Simulation summary

CaSn2Sb2 (Cmcm) by r²SCAN+rVV10 -> Bader partial charge averaged over Ca sites 1.38 e, Bader partial charge averaged over Sn sites 0.06 e, Bader partial charge averaged over Sb sites -0.75 e